Simulation summary

r2SCAN+rVV10 with HSE06 band edges run on cubic ZnS (111)B on a Sm2O2S (0001) substrate, lattice match 3 (remark: 4f levels left out) finished: barrier height for holes going from the film to the substrate = -0.459 eV, barrier height for electrons going from the substrate to the film = -0.988 eV
r2SCAN+rVV10 run on Cs4P3 in Cmcm finished: average electron effective mass = 5.90 m₀
r²SCAN run on CaY2Zn6 in P6/mmm finished: real dielectric function ε1(633 nm) = -9.3, ε″(633 nm) = 8.5
r2SCAN+rVV10 run on PdRh2Te6 in P-31m (remark: metallic, and in good metals electrons carry most of the heat) finished: B/G = 2.39, compressional wave velocity = 3.39 km s⁻¹, transverse speed of sound = 1.76 km s⁻¹, mean sound velocity vm = 1.97 km s⁻¹, Debye temperature θD = 203 K, minimum phonon thermal conductivity = 0.46 W m⁻¹ K⁻¹
r2SCAN+U run on KO8V4 in C2/m finished: stiffness coefficient c11 = 195 GPa, stiffness coefficient c12 = 92.5 GPa, stiffness coefficient c13 = 116 GPa, stiffness coefficient c22 = 302 GPa, stiffness coefficient c23 = 97.0 GPa, stiffness coefficient c33 = 220 GPa
r2SCAN+rVV10 shifted to the HSE06 gap run on Br4Cs2F2Th in C2/m finished: direct optical absorption onset E_onset at 1 μm⁻¹ = 5.68 eV, calculated onset–gap separation (E_onset − E_gap) = 0.36 eV, direct optical absorption onset E_onset at 10 μm⁻¹ = 5.87 eV, direct-transition absorption coefficient α(589 nm) = 0.00 per μm, ideal PCE at 0.5 μm absorber thickness (direct transitions only) = 0.0 %
r2SCAN+DMFT at 600 K with a fixed double counting, paramagnetic run on Ga3Mn in P4_2/mnm finished: DMFT bandgap Eg in the PM phase = 0.0 eV, highest DMFT-calculated instantaneous local moment along the quantization axis = 2.07 Bohr magnetons, local magnetic moment at long times in dynamical mean-field theory = 0.81 Bohr magnetons
r²SCAN run on HfLaNO2 in I2_12_12_1 finished: density-of-states mass of conduction electrons = 0.86 m₀, 300 K effective density of conduction-band states NC = 2e+19 cm^-3, energy separation to the next conduction band = 0.43 eV, hole effective mass = 1.3 m₀, hole DOS mass mdh = 1.7 m₀, effective valence band density of states (300 K) = 5.4e+19 cm^-3